Computed values

Formula; Symmetry; Functional; Remark; Result; experiment
aluminum antimonide (001) covered by HfNi2Si2; -; DFT-r2SCAN; -; interface energy 1.14 J/m²; -
RePbO4F; C2/m, monoclinic; r2SCAN+rVV10; -; "nearest neighbours (Re–O) 1.71 Å; nearest neighbours (Pb–F) 2.26 Å"; -
RuPr3Cl3; Pnma, orthorhombic; r2SCAN+rVV10; -; hydrostatic bulk modulus 44.4 GPa; -
lead pyroantimonate; Ima2, orthorhombic; DFT-r2SCAN; signs depend on the cell's orientation; "piezoelectric stress coefficient (e15) 0.35 C/m²; piezoelectric stress coefficient (e24) 0.22 C/m²; piezoelectric stress coefficient (e31) 0.27 C/m²; piezoelectric stress coefficient (e32) 0.37 C/m²; piezoelectric stress coefficient (e33) 0.09 C/m²"; -
Co3CuS8; R-3, rhombohedral; DFT-HSE06; -; computed band gap 0.00 eV; -
Ga2RuLa6; P-62m, hexagonal; DFT-r2SCAN; -; "permittivity at 633 nm (ε1) 0.17; permittivity at 633 nm (ε2) 24"; -
forsterite (Mg2SiO4); Pnma; MS2; -; bulk modulus 132 GPa; bulk modulus = 129 GPa
BiAlB2O6; C2, monoclinic; DFT-r2SCAN; -; formation energy -2.46 eV per atom; -